Computed values

We ran DFT (PBEsol) on Ta2W5 (space group R-3m) and found that its lowest zone-center optical phonon frequency (negative if imaginary) is 135.7 1/cm.

We ran r2SCAN meta-GGA on Ti2FeRh (space group P4/mmm) and found that its N(E_F) is 0.65 per eV per atom.